Calculated properties

HSE06+D3 run on Ga₃CuAs₂Te₂ (P4̄m2) finished: theoretical band gap = 1.08 eV
DFT-r2SCAN run on SnPdLa (P6̄2m) finished: resistivity at 300 K (a) = 62 μΩ cm, resistivity at 300 K (c) = 32 μΩ cm
r2SCAN+rVV10 run on ZnLa₃N (R3̄c) finished: density = 6.46 g/cm³
DFT-r2SCAN run on SrAuAs (P-6m2), at 2 GPa finished: change in volume = -3.125 %
DFT-r2SCAN run on Al₂AgPr (R3̄m) finished: bulk modulus = 83 GPa
DFT-r2SCAN run on Rh₅HfAs (P4/mmm) finished: elastic constant (C11) = 337 GPa, elastic constant (C12) = 164 GPa, elastic constant (C13) = 174 GPa, elastic constant (C33) = 309 GPa, elastic constant (C44) = 109 GPa, elastic constant (C66) = 145 GPa
r2SCAN+rVV10 run on C₁₅H₁₇N₃O₂ (P2₁) finished: nearest neighbours (C–H) = 1.08 Å, nearest neighbours (C–O) = 1.22 Å, nearest neighbours (C–C) = 1.33 Å, nearest neighbours (C–N) = 1.36 Å
DFT-r2SCAN run on Ir₉RuNb₂ (P4/mmm), neutral ruthenium-on-niobium antisite defect (Ru_Nb), 48 atoms per supercell finished: mean outward shift of the defect site's first shell of neighbours = -0.018 Å, largest shift of a host atom = 0.036 Å
DFT-r2SCAN run on W3Mn3B4 (Amm2) finished: density = 12.29 g/cm³, energy above competing phases = 13 meV/atom, cohesive energy = 6.24 eV/atom, states at Fermi level = 0.29 per eV per atom
DFT-r2SCAN run on Pd₁₂FeMn₃ (P4/mmm) finished: magnetic moment = 1.20 μB/atom
DFT-r2SCAN run on Pd₅Sr₄P₅ (Cmcm) finished: states at the Fermi level per eV per atom of its element (Sr 4d) = 0.24, states at the Fermi level per eV per atom of its element (Pd 4d) = 0.27, states at the Fermi level per eV per atom of its element (P 3p) = 0.44
r2SCAN+rVV10 run on Ni(001) on ZrO2(−111) (baddeleyite structure) (remark: this method failed a lab check: a work of adhesion's change between two substrates) finished: work of separation = 1.63 J/m², work of adhesion (at most twice the metal's surface energy) = 1.63 J/m², contact angle = 116 degrees [measured: Ni on ZrO2: work of adhesion 0.9 J/m² (liquid metal)]